{"formula": "monoclinic Ru2Ac5O12", "sg": "C2/m, #12", "xc": "r²SCAN", "magnetic moment [μB/atom]": 0.00}